First-principles data

NbMnSi (space group Pnma, #62) by r²SCAN -> unit-cell volume (12 atoms) 169.3 Å³
Ti12Ta6Sn5C12Sb4 (space group P-62m, #189) by r²SCAN -> unit-cell volume 575.6 Å³, number of atoms in the cell 39
C12H6N2O9Re2 (space group P-1) by r2SCAN+rVV10 -> unit-cell volume 796.1 Å³, number of formula units Z 2
Mg2Be4PN3 (space group Cm, #8) by PBEsol -> unit-cell volume (20 atoms) 189.2 Å³
InBN2 (space group P3m1, #156) by PBEsol -> unit-cell volume (4 atoms) 41.54 Å³
Pt2NiTe6 (space group P-31m, #162) by AM05 -> unit-cell volume 216.7 Å³, number of formula units Z 1
mawsonite Cu6Fe2SnS8 by r²SCAN (remark: not the ground state) -> unit-cell volume (Z = 1) 305.2 Å³
Mn4ZnGaC2 (space group P-6m2, #187) by MACE-MPA-0 (machine-learned potential) -> unit-cell volume 87.86 Å³, number of atoms in the cell 8
WMo3Si8 (space group P4/mmm, #123) by r²SCAN -> unit-cell volume 160.4 Å³, number of formula units Z 1, volume per atom 13.37 Å³
Y5SnTe5 (space group C2/m, #12) by r2SCAN+rVV10 -> unit-cell volume 695.0 Å³, number of atoms in the cell 22, volume per atom 31.59 Å³
CoV2Se4 (space group C2/m, #12) by PBEsol -> unit-cell volume 224.0 Å³, number of atoms in the cell 14
Sc4Ni5Zn (space group P4/mmm) by PBEsol -> unit-cell volume 144.6 Å³, number of atoms in the cell 10, volume per atom 14.46 Å³
Zr7TiCo2Ag6 (space group I4mm, #107) by MACE-MPA-0 (machine-learned potential) -> unit-cell volume 600.5 Å³, number of formula units Z 2
AuCu2Li (space group I-4m2, #119) by optB88-vdW -> unit-cell volume (Z = 2) 108.9 Å³
Kr (krypton) (space group Im-3m, #229) by HSE06+D3 (remark: doubtful: two programs disagree under rVV10) -> unit-cell volume (2 atoms) 111.1 Å³
Zr2Si (space group I4/mcm) by HSE06 -> unit-cell volume 231.1 Å³, number of atoms in the cell 12